Crystal, Space group, System, Method, Remark, Result
film of tetragonal WSi2(110) on hexagonal MnAs(10-10), -, -, r²SCAN+rVV10, -, work of separation 1.85 J/m²; shortest distance across 2.47 Å; contact potential -0.62 eV
Mn2GaB2, Cmmm, -, r2SCAN, -, resistivity times mean free path along worst axis 15.1 ×10⁻¹⁶ Ω m²
CeNi4Zn, P-6m2, -, r²SCAN+rVV10, the magnetic order is undecided, net magnetic moment 0.02 μB per atom
Gd3YO6, R-3, "Gd and Y on each other's sites, charge: 0", r2SCAN, -, energy to exchange two nearby atoms 0.13 eV